Calculated properties

Task: estimate the r²SCAN result for ScIrGa$_2$ [P2$_1$/m, No. 11].
Answer: reflectance (450 nm) 47 %, reflectance (550 nm) 50 %, reflectance (633 nm) 59 % and reflectance (650 nm) 59 %

Task: estimate the r²SCAN result for YFeBC [P4/nmm, No. 129].
Answer: reflectance (450 nm) 43 %, reflectance (550 nm) 45 %, reflectance (633 nm) 44 % and reflectance (650 nm) 43 %

Q: What does r²SCAN give for Sr$_3$Ir$_4$Si$_4$ [Immm, No. 71]?
A: The reflectance (450 nm) is 49 %, the reflectance (550 nm) is 54 %, the reflectance (633 nm) is 55 % and the reflectance (650 nm) is 54 %.

Task: estimate the r²SCAN result for SrCu12 [I4/mmm].
Answer: reflectance (450 nm) 56 %, reflectance (550 nm) 61 %, reflectance (633 nm) 68 % and reflectance (650 nm) 69 %

Q: What does r²SCAN give for CaHfRh$_2$ [P4/mmm, No. 123]?
A: The reflectance (450 nm) is 34 %, the reflectance (550 nm) is 47 %, the reflectance (633 nm) is 51 % and the reflectance (650 nm) is 52 %.

Q: What does r²SCAN give for La2YPd4Ge3 [P-4m2]?
A: The reflectance (450 nm) is 43 %, the reflectance (550 nm) is 47 %, the reflectance (633 nm) is 47 % and the reflectance (650 nm) is 49 %.

Task: estimate the r²SCAN result for Sc$_3$Co$_2$Ru [P4/mmm, No. 123].
Answer: reflectance (450 nm) 48 %, reflectance (550 nm) 47 %, reflectance (633 nm) 44 % and reflectance (650 nm) 45 %

Task: estimate the r²SCAN result for BaAgZnGe2 [I-4m2].
Answer: reflectance (450 nm) 48 %, reflectance (550 nm) 47 %, reflectance (633 nm) 47 % and reflectance (650 nm) 47 %

Task: estimate the r²SCAN result for Y$_6$SnP$_2$S$_3$ [C2/m, No. 12].
Answer: reflectance (450 nm) 28 %, reflectance (550 nm) 27 %, reflectance (633 nm) 30 % and reflectance (650 nm) 31 %

Q: What does r2SCAN+rVV10 give for BaSrPd [P3m1, No. 156]?
A: The reflectance (450 nm) is 43 %, the reflectance (550 nm) is 45 %, the reflectance (633 nm) is 45 % and the reflectance (650 nm) is 46 %.

Q: What does r²SCAN give for Pd6Ag5Al [Cmmm]?
A: The reflectance (450 nm) is 54 %, the reflectance (550 nm) is 61 %, the reflectance (633 nm) is 63 % and the reflectance (650 nm) is 64 %.

Q: What does r2SCAN+rVV10 give for SrAgSb$_2$ [Pnma, No. 62]?
A: The reflectance (450 nm) is 30 %, the reflectance (550 nm) is 44 %, the reflectance (633 nm) is 39 % and the reflectance (650 nm) is 39 %.

Q: What does r²SCAN give for Ba$_2$CuAu$_3$ [Fmmm, No. 69]?
A: The reflectance (450 nm) is 41 %, the reflectance (550 nm) is 45 %, the reflectance (633 nm) is 49 % and the reflectance (650 nm) is 49 %.

Q: What does r²SCAN give for ZrV$_2$Ga$_2$ [I4/mmm, No. 139]?
A: The reflectance (450 nm) is 54 %, the reflectance (550 nm) is 54 %, the reflectance (633 nm) is 54 % and the reflectance (650 nm) is 53 %.

Task: estimate the r²SCAN result for BaAu$_2$Zn [R-3m, No. 166].
Answer: reflectance (450 nm) 53 %, reflectance (550 nm) 59 %, reflectance (633 nm) 61 % and reflectance (650 nm) 61 %

Task: estimate the r²SCAN result for FePd$_2$ [I4/mmm, No. 139].
Answer: reflectance (450 nm) 59 %, reflectance (550 nm) 64 %, reflectance (633 nm) 66 % and reflectance (650 nm) 66 %

Task: estimate the r²SCAN result for Ca2Pd6Sn [C2/m].
Answer: reflectance (450 nm) 52 %, reflectance (550 nm) 57 %, reflectance (633 nm) 58 % and reflectance (650 nm) 59 %

Task: estimate the r2SCAN+rVV10 result for BaAuSb [P-6m2, No. 187].
Answer: reflectance (450 nm) 37 %, reflectance (550 nm) 50 %, reflectance (633 nm) 51 % and reflectance (650 nm) 50 %

Task: estimate the r2SCAN+rVV10 result for ordered YTe$_{0.8}$S$_{0.2}$ [I4/mmm, No. 139].
Answer: reflectance (450 nm) 21 %, reflectance (550 nm) 25 %, reflectance (633 nm) 42 % and reflectance (650 nm) 45 %

Q: What does r²SCAN give for Nb$_4$SnC$_2$As [P-6m2, No. 187]?
A: The reflectance (450 nm) is 45 %, the reflectance (550 nm) is 53 %, the reflectance (633 nm) is 52 % and the reflectance (650 nm) is 53 %.

Task: estimate the r²SCAN result for Sc$_4$Ru$_3$Sn [R-3m, No. 166].
Answer: reflectance (450 nm) 42 %, reflectance (550 nm) 42 %, reflectance (633 nm) 49 % and reflectance (650 nm) 51 %

Q: What does r²SCAN give for TaNiGe [Pnma, No. 62]?
A: The reflectance (450 nm) is 48 %, the reflectance (550 nm) is 48 %, the reflectance (633 nm) is 50 % and the reflectance (650 nm) is 50 %.

Q: What does r²SCAN give for TaPd$_6$Sn [P4/mmm, No. 123]?
A: The reflectance (450 nm) is 59 %, the reflectance (550 nm) is 63 %, the reflectance (633 nm) is 60 % and the reflectance (650 nm) is 61 %.

Q: What does r²SCAN give for ordered In$_{1.5}$Ga$_{3.5}$Sn [P2/m, No. 10]?
A: The reflectance (450 nm) is 83 %, the reflectance (550 nm) is 83 %, the reflectance (633 nm) is 83 % and the reflectance (650 nm) is 83 %.